Simulation summary

r2SCAN+U predicts that trigonal SrMnSeO6 in P312, #149 has a Sr RMS displacement per axis at 0 K of 0.040 Å, a Mn RMS displacement per axis at 0 K of 0.035 Å, a Se RMS displacement per axis at 0 K of 0.032 Å and an O RMS displacement per axis at 0 K of 0.054 Å.

r2SCAN+U+rVV10 predicts that monoclinic CaVCl4 in C2/m, #12 has a magnetic moment of 0.50 μB per atom.

r²SCAN gives monoclinic Rb(O2)3 in C2/c, #15 a largest atomic magnetic moment of 0.49 Bohr magnetons, a μ0M of 0.00 T and an energy of the lowest non-ferromagnetic order relative to the ferromagnetic state of -7 meV per magnetic atom.

r2SCAN+rVV10 gives orthorhombic MnAuSe2 in Ibam, #72 a mean Bader basin volume V_Bader of Mn of 11.3 Å3, a mean Bader basin volume V_Bader of Au of 24.9 Å3 and a mean Bader basin volume V_Bader of Se of 28.3 Å3.

r2SCAN+U+rVV10 predicts that CrSbO2F6 in P-1 has a Pugh's ratio B/G of 1.37, a longitudinal speed of sound of 3.24 km/s, a sound velocity vT (shear mode) of 1.97 km/s, an average sound speed v_avg of 2.18 km/s, a Debye temperature (ΘD) of 279 K and a minimum lattice thermal conductivity of 0.74 W m-1 K-1.

r²SCAN predicts that MgZn2O3 in P31m has a wavenumber of the lowest-lying optical phonon at the Brillouin zone centre (negative if imaginary) of 112.2 cm-1, a mean phonon thermal conductivity κph at a temperature of 300 K of 28.64 W m-1 K-1, a basal-plane (⊥ c) lattice thermal conductivity at room temperature of 27.55 W m-1 K-1, a lattice thermal conductivity in the c direction at room temperature of 30.82 W m-1 K-1 and an average κL at room temperature (isotopically pure) of 30.70 W m-1 K-1.

r2SCAN+rVV10 gives RbKTe5 in Cm a m*_DOS (electrons) of 1.0 m_e, an effective density of states for electrons at room temperature of 2.6e+19 per cm³, an energy offset of the second conduction band from the first of 0.64 eV, a hole mass of 0.34 m_e, an effective hole mass for density of states calculations of 0.40 m_e and a Nv at room temperature of 6.4e+18 per cm³.

r²SCAN gives NiAuBi2 in P-3m1 (on the lattice of NiAuSn2) (remark: doubtful: differences from other cells or methods may come from unequal k-meshes, smearings or other settings; without LO-TO splitting) a highest phonon wavenumber at q = 0 (without LO–TO splitting) of 220 cm-1.

r²SCAN predicts that cubic Lu2FeS4 in Fd-3m, #227 has an electron effective mass of 1.30 m_e.

the study of doping limits (r2SCAN+rVV10, against HSE06's band edges) gives orthorhombic AgInS2 an n-type doping limit (E_CBM − EF) of -0.04 eV and a VBM-referenced Fermi energy at the hole-doping limit of 0.17 eV.

r²SCAN gives tetragonal Be2ZnHgS4 in P-42m, #111 (+1% (001) biaxial strain, out-of-plane dimension fixed) a static dielectric constant κ of 10.4.

r²SCAN gives interfacial P_Si in the graded model of SiO2 on Si(110) (1.59·10¹⁴ at./cm²) (remark: a nearly equal site gives another shift; an idealized interface; this method failed its lab check) an E(impurity at interface) − E(impurity in bulk Si) of -0.01 eV.

HSE06+BSE gives MgSeO4 in Pmn21 a ground-state direct-exciton binding energy of 1.660 eV, a lowest dipole-allowed exciton energy of 4.460 eV and a BSE refractive index at 589 nm of 1.828.

HSE gives monoclinic Sr2GeCl6 in P21/c, #14 a calculated energy band gap of 4.57 eV.

GGA-PBEsol gives tetragonal Mg2CuAl in P4mm, #99 a bulk modulus K of 61 GPa.

r²SCAN gives WRu3 in I4/mmm a width of the hyperbolic frequency range of 0.00 eV and a mean imaginary part of the interband dielectric function from 800 to 2500 nm of 79.

r2SCAN+SOC gives MnSbSe2I in C2/m a magnetic anisotropy constant K of 0.15 MJ/m³ and a magnetocrystalline anisotropy energy of 0.13 meV per magnetic atom.

r2SCAN+U+rVV10 gives CdFeI4 in I-4 a volume of 39.1 Å³ per atom.

r2SCAN+rVV10 predicts that monoclinic NaAgRe2O8 in C2/m, #12 has a ΔE_hull of 73 meV atom⁻¹, a cohesive energy (E_coh) of 5.23 eV per atom, a D_calc of 5.89 g/cm^3 and a spin-orbit-corrected formation energy per atom of -1.625 eV per atom.

r²SCAN predicts that the (110) surface of Ho2Cu2In in P4/mbm (ending in half a plane of In over Ho) has an average surface stress (fxx + fyy)/2 (positive in tension) of 0.7 N/m.

r²SCAN gives tetragonal Ni4Rh in I4/mmm, #139 an unscreened plasma energy of the conduction electrons of 6.91 eV, an unscreened plasma energy (minimum over polarisation directions) of 6.30 eV, a plasmonic figure of merit −ε′/ε″ at 633 nm of 0.73, a fraction of incident sunlight absorbed by an opaque specimen of 25 %, a VLT (10 nm film) of 17 % and a width of the hyperbolic frequency range of 0.00 eV.

PBEsol+DMFT at 600 K, paramagnetic predicts that rhombohedral SrFeTi(PO4)3 in R3c, #161 has a largest instantaneous local magnetic moment along one axis from DMFT of 4.74 Bohr magnetons, a largest screened local moment along one axis from paramagnetic DMFT of 4.70 Bohr magnetons and a paramagnetic bandgap Eg calculated with DMFT of 2.0 eV.

r²SCAN predicts that orthorhombic TiMoN2 in Pmmn, #59 has a relative mass taken up as O2 in the first step of 3.7 %.

r²SCAN predicts that tetragonal Ta3Ir4Zn in P4/mmm, #123 has a Fermi-level DOS projected onto Ta 5d orbitals (per eV per Ta atom) of 1.08, a Fermi-level DOS projected onto Ir 5d orbitals (per eV per Ir atom) of 0.46 and a Fermi-level DOS projected onto Zn 3d orbitals (per eV per Zn atom) of 0.016.